Crystal  Symmetry  Method  Result
GaClBr2  P1  rVV10  volume of the conventional unit cell (8 atoms) 214.9 Å³; volume per atom 26.86 Å³
Ti8O15  C2/m  r²SCAN  cell volume 524.9 Å³; number of formula units Z 2
NbS  Cm  HSE12s  cell volume V (8 atoms) 129.9 Å³
Al2Mo3W2  R-3m  EAM (force field)  unit cell volume (hexagonal axes, Z = 3) 343.1 Å³
BaLaTe4  C2/m  r2SCAN+rVV10  unit cell volume 863.8 Å³; number of formula units Z 4
LiLaVO4  P4/nmm  GGA-PBE  cell volume V (Z = 2) 168.2 Å³
NaBeBi  P4/nmm  SevenNet-0 (machine-learned potential)  cell volume (6 atoms) 146.0 Å³
K3TlNbO3F3  R3c  r2SCAN+rVV10  unit cell volume (hexagonal axes, Z = 6) 1173 Å³
RbYV2O6  P4/mmm  PET-OMat-S (machine-learned potential)  volume of the conventional unit cell 118.5 Å³; number of formula units Z 1
zircon-type NbBO4  -  r2SCAN+rVV10  cell volume V 211.7 Å³; number of formula units Z 4; volume per atom 8.820 Å³
LiMg3  P63/mmc  r²SCAN  cell volume 172.3 Å³; number of atoms in the cell 8
hexagonal NbSi2  -  GGA-PBEsol  cell volume V (Z = 3) 129.4 Å³
CuGaC4P4  P-43m  GGA-PBEsol  cell volume 290.8 Å³; number of formula units Z 1
NiRhAsBi  P3m1  GGA-PBEsol  cell volume V 70.50 Å³; number of formula units Z 1
NaBaBO3  C2/m  GGA-PBE  unit cell volume 334.3 Å³; number of formula units Z 4
GdZnAs  P21/m  PBE+U  unit cell volume (12 atoms) 252.4 Å³
Tm2Rh3Cu  R-3m  r²SCAN  unit-cell volume (hexagonal axes, Z = 3) 301.0 Å³
spinel ZnGa2O4  Fd-3m  GGA-PBE  unit cell volume 606.3 Å³; number of formula units Z 8
LuAgSSe  R-3m  GGA-PBEsol  unit cell volume (hexagonal axes, Z = 6) 518.6 Å³
NdTiTaO6  Pmc21  r²SCAN  conventional cell volume (36 atoms) 442.4 Å³; volume per atom 12.29 Å³
KTlF4  I41/amd  r²SCAN  volume of the unit cell (24 atoms) 357.1 Å³
La3Pd2Ge4  C2/m  GGA-PBEsol  unit cell volume (18 atoms) 404.0 Å³
TiTa8V  R-3m  r²SCAN  unit cell volume (hexagonal axes) 527.4 Å³; number of atoms in the cell 30; volume per atom 17.58 Å³
TaGe  Fm-3m  MS1  unit cell volume 139.7 Å³; number of atoms in the cell 8
Cu2SnO4  I41/amd  HSE  cell volume V (28 atoms) 337.7 Å³; volume per atom 12.06 Å³
La2CoSi2  C2/m  r²SCAN  unit cell volume 445.3 Å³; number of formula units Z 4
Pd2AgRu  Fm-3m  GGA-PBEsol  cell volume V (Z = 4) 241.5 Å³
LiYPtGe  F-43m  HSE  unit-cell volume 272.9 Å³; number of atoms in the cell 16
NaTaSe2  P63/mmc  r2SCAN+rVV10  cell volume V 159.0 Å³; number of atoms in the cell 8; volume per atom 19.88 Å³
WZrSSe3  P3m1  PBE+D3(BJ)  unit cell volume 127.4 Å³; number of atoms in the cell 6
Ga4O3(AsO4)2  P1  r2SCAN+D4  volume of the unit cell (Z = 1) 237.5 Å³
HgGaSe  P-6m2  r²SCAN  cell volume V (Z = 2) 168.5 Å³